La2Cu2Sn (Cmmm, No. 65) by r2SCAN meta-GGA => energy above the convex hull 53 meV atom⁻¹, E_coh per atom 4.25 eV per atom, N(E_F) 0.70 per eV per atom, bare Sommerfeld coefficient 8.25 mJ/(mol K²), crystal density 7.16 g/cm^3, energy of formation including the spin-orbit interaction -0.473 eV per atom
Hf2Co2In, thin (100)-oriented layer, slab thickness of about 7 Å, surface indexed in the ordered cell by PBEsol+DMFT => electronic specific heat coefficient 10.695 mJ/(mol K²)
non-crystalline Ni53Fe17Co16B14 by r2SCAN meta-GGA (remark: a learned potential made the glass; some cells are partly ordered) => vibrational entropy S_vib at room temperature 3.30 k_B per atom, zero-point energy 43.9 meV atom⁻¹
GaAl2PAs2 (Imm2, No. 44) by r2SCAN meta-GGA => frequency of the lowest Γ-point optical mode (negative values denote imaginary frequencies) 101.5 cm⁻¹, mean linear thermal expansivity at room temperature 4.590 ×10⁻⁶ K⁻¹, macroscopic Grüneisen parameter at room temperature 0.666, isobaric heat capacity at room temperature 131.52 J/(mol K), S_298.15 157.50 J/(mol K)
V3SnC2 (P63/mmc) by r2SCAN meta-GGA => energy above the convex hull 76 meV atom⁻¹, E_coh per atom 5.86 eV per atom, N(E_F) 0.62 per eV per atom, bare Sommerfeld coefficient 8.70 mJ/(mol K²), crystal density 6.88 g/cm^3, energy of formation including the spin-orbit interaction -0.441 eV per atom
Mg2Pt2Ga3 (C2/m, No. 12) by r2SCAN meta-GGA => energy above the convex hull 5 meV atom⁻¹, E_coh per atom 4.02 eV per atom, N(E_F) 0.25 per eV per atom, bare Sommerfeld coefficient 4.13 mJ/(mol K²), crystal density 9.01 g/cm^3, energy of formation including the spin-orbit interaction -0.680 eV per atom
Sr3Pd4Zn2 (C2/m) by r2SCAN meta-GGA => energy above the convex hull 48 meV atom⁻¹, E_coh per atom 3.33 eV per atom, N(E_F) 0.33 per eV per atom, bare Sommerfeld coefficient 7.11 mJ/(mol K²), crystal density 6.64 g/cm^3
La2NiGa7 (P4mm, No. 99) by r2SCAN meta-GGA => energy above the convex hull 15 meV atom⁻¹, E_coh per atom 3.88 eV per atom, N(E_F) 0.22 per eV per atom, bare Sommerfeld coefficient 5.1 mJ/(mol K²), crystal density 7.04 g/cm^3
ordered In0.5Ga0.5S (Pmn2_1, No. 31) by PET-OMAD-S (machine-learned potential) => mean linear thermal expansivity at room temperature 7.197 ×10⁻⁶ K⁻¹, macroscopic Grüneisen parameter at room temperature 0.270, isobaric heat capacity at room temperature 45.96 J/(mol K), S_298.15 65.28 J/(mol K)
Sc3GaN (Pm-3m, No. 221) by PET-OMAD-S (machine-learned potential) => frequency of the lowest Γ-point optical mode (negative values denote imaginary frequencies) 151.1 cm⁻¹, mean linear thermal expansivity at room temperature 7.290 ×10⁻⁶ K⁻¹, macroscopic Grüneisen parameter at room temperature 1.140, isobaric heat capacity at room temperature 108.40 J/(mol K), S_298.15 125.55 J/(mol K)
Mg2Ag7Sn2Sb (Cmmm, No. 65) by r2SCAN meta-GGA => energy above the convex hull 137 meV atom⁻¹, E_coh per atom 2.71 eV per atom, N(E_F) 0.31 per eV per atom, bare Sommerfeld coefficient 8.9 mJ/(mol K²), crystal density 7.96 g/cm^3, energy of formation including the spin-orbit interaction 0.009 eV per atom
pseudobrookite CoTi2O5 by harmonic phonons (r2SCAN+U, with PBEsol+U's Born charges) => r2SCAN+U top-to-bottom frequency ratio of the first phonon gap (1 if gapless) 1, E_ZPE (r²SCAN+U) 70.1 meV atom⁻¹, r2SCAN+U vibrational entropy S_vib at 298 K 140.0 J/(mol K), phonon heat capacity at 298 K in the harmonic approximation (r2SCAN+U) 149.6 J/(mol K)
Na2Gd2MgSi4O12F2 (P2_1/c, No. 14) by r2SCAN meta-GGA => heat capacity C_v at 50 K 60 J/(mol K), heat capacity C_v at 100 K 166 J/(mol K), heat capacity C_v at 200 K 317 J/(mol K), heat capacity C_v at 298 K 402 J/(mol K), heat capacity C_v at 600 K 511 J/(mol K), heat capacity C_v at 1000 K 547 J/(mol K)
Nb3VMo (C2/m, No. 12) by r2SCAN meta-GGA => energy above the convex hull 40 meV atom⁻¹, E_coh per atom 5.96 eV per atom, N(E_F) 0.91 per eV per atom, bare Sommerfeld coefficient 10.80 mJ/(mol K²), crystal density 8.43 g/cm^3
ordered MnSi0.5Ge0.5 (P2_1, No. 4), biaxially strained by -0.8% in the (001) plane by PBEsol+DMFT => electronic specific heat coefficient 12.702 mJ/(mol K²)
CrPa2O7 (R-3m, No. 166) by r2SCAN meta-GGA => energy above the convex hull 220 meV atom⁻¹, E_coh per atom 6.74 eV per atom, N(E_F) 0.04 per eV per atom, bare Sommerfeld coefficient 1.0 mJ/(mol K²), crystal density 8.58 g/cm^3, energy of formation including the spin-orbit interaction -3.148 eV per atom